Calculated properties

rMS-RPBEl run on Fr2PbCl4 in I4/mmm finished: volume of the conventional unit cell = 620.5 Å³, number of atoms in the cell = 14
optB88-vdW run on CdCl2-type CoCl₂ in R3̄m finished: volume of the conventional unit cell (hexagonal axes) = 184.5 Å³, number of formula units Z = 3
PBE+D3(BJ) run on Ta₂Hf₃Se₈Te₂ in P3m1 finished: volume of the conventional unit cell = 354.4 Å³, number of atoms in the cell = 15
Stillinger-Weber (force field) run on Cd₅Se₂Te₃ in R3m finished: volume of the conventional unit cell (hexagonal axes) = 941.0 Å³, number of formula units Z = 3, volume per atom = 31.37 Å³